Within PET-OMat-S (machine-learned potential), Pt2RhTa3 [P4/mmm] is found to have a unit cell volume of 97.49 Å³, a number of formula units Z of 1 and a volume per atom of 16.25 Å³.
AuPd [R-3m] was studied in MACE-MPA-0 (machine-learned potential), where its unit cell volume (hexagonal axes) equals 99.97 Å³ and its number of atoms in the cell equals 6.
Sn2AuNi [Pmmn] was studied in DFT (PBEsol), where its unit cell volume equals 156.8 Å³ and its number of atoms in the cell equals 8.
iron(III) hydrogen pyrophosphate [P2_1/c] was studied in r2SCAN+U, where its unit cell volume equals 497.2 Å³, its number of formula units Z equals 4 and its volume per atom equals 11.30 Å³.
Within r2SCAN meta-GGA, TaBaN2 [P4/nmm] is found to have a unit cell volume of 137.8 Å³, a number of formula units Z of 2 and a volume per atom of 17.22 Å³.
Within DFT (PBEsol), LiLa2C3O9F [P-6m2] is found to have a unit cell volume (Z = 1) of 186.3 Å³.
CsCd4P3 [P4/mmm] was studied in PET-OMat-S (machine-learned potential), where its unit cell volume (Z = 1) equals 216.4 Å³.
Ni3Ir2CoGeSi5 [Pmm2] was studied in DFT (PBEsol), where its unit cell volume (12 atoms) equals 147.1 Å³ and its volume per atom equals 12.26 Å³.